- HfZrTi6Mn4 (I4/mmm): PBEsol cell volume 356.3 Å³, number of formula units Z 2
- LiSiSe2 (P-1): r2SCAN cell volume (Z = 4) 365.9 Å³
- Fe4Mo4GeSi3 (Pm): r2SCAN cell volume 159.4 Å³, number of formula units Z 1
- hexagonal NiSe (P63/mmc): PET-OMat-S (machine-learned potential) cell volume 61.57 Å³, number of atoms in the cell 4, volume per atom 15.39 Å³
- EuLaPo2 (P4/mmm): PBEsol+U cell volume (Z = 1) 142.2 Å³, volume per atom 35.55 Å³
- GaZn2NO2 (Cmc21): r2SCAN+D4 cell volume (24 atoms) 278.2 Å³
- TlGaO4H2 (P21/c): HSE06+D3 cell volume (Z = 4) 306.6 Å³, volume per atom 9.580 Å³
- Nb3BiK12O16 (R3m): r2SCAN cell volume (hexagonal axes) 1595 Å³, number of atoms in the cell 96, volume per atom 16.61 Å³
- BaMgHfZrO6 (Pmmm): MACE-MPA-0 (machine-learned potential) cell volume (Z = 1) 143.6 Å³, volume per atom 14.36 Å³
- MgGeO3 (Cm): rigid-ion Morse (force field) cell volume (20 atoms) 217.6 Å³, volume per atom 10.88 Å³
- CdAgPd2 (I4/mmm): r2SCAN cell volume (8 atoms) 131.7 Å³
- In2WSbO8 (Cmmm): vdW-DF-C09 cell volume 307.1 Å³, number of formula units Z 2
- ZnZr5 (P4/mmm): HISS cell volume 133.0 Å³, number of formula units Z 1
- C4H2N4S4 (C2/c): LDA cell volume (Z = 4) 731.1 Å³
- In2Ga3As3Sb2 (R3m): MACE-MPA-0 (machine-learned potential) cell volume (hexagonal axes) 858.8 Å³, number of formula units Z 3
- β-Sn3N4: PBE cell volume (14 atoms) 240.3 Å³
- Ni2Ba (P21/m): r2SCAN+rVV10 cell volume (6 atoms) 165.5 Å³, volume per atom 27.58 Å³
- RhNi4Nb (F-43m): r2SCAN cell volume 288.7 Å³, number of atoms in the cell 24
- Pb2CdBa (Amm2): PBEsol cell volume 282.7 Å³, number of atoms in the cell 8, volume per atom 35.34 Å³
- PaCoC2 (P4/nmm): r2SCAN cell volume 91.28 Å³, number of atoms in the cell 8, volume per atom 11.41 Å³
- Au2HgSiSe4 (I-42m): r2SCAN+D3(BJ) cell volume (Z = 2) 404.4 Å³
- normal spinel Al2MgO4: PBEsol cell volume (56 atoms) 532.6 Å³
- LiZnPO4 (I-4): PET-OMAD-S+D3(BJ) (machine-learned potential) cell volume 161.5 Å³, number of atoms in the cell 14
- Ga3AlP2As2 (R3m): r2SCAN+D3(BJ)-ATM cell volume (hexagonal axes) 511.1 Å³, number of formula units Z 3, volume per atom 21.30 Å³